DFT-r2SCAN run on NaGeH (P21/m) finished: minimum germanium–hydrogen bond distance d_min = 1.61 Å, minimum sodium–hydrogen bond distance d_min = 2.35 Å
PBEsol+DMFT run on V2Al5Fe (Cmmm), at 10 GPa finished: maximum long-time d-shell magnetic moment in the paramagnetic phase = 1.869 Bohr magnetons, highest instantaneous on-site magnetic moment of the d electrons = 2.323 Bohr magnetons
Boltzmann equation in r²SCAN+rVV10, with Li's mass set to 23 run on LiSnN (P63mc), temperature: 300, grain: 20, mass of: Li, mass: 23.0 finished: κl,avg (T = 300 K, grain size 20 nm, BTE/r2SCAN, mass of one species altered) = 2.22 W/(m·K)
DFT-r2SCAN run on Hf2Pt4Zn3 (C2/m) finished: mean atoms-in-molecules (AIM) charge on Hf = 1.85 e, mean atoms-in-molecules (AIM) charge on Pt = -1.14 e, mean atoms-in-molecules (AIM) charge on Zn = 0.29 e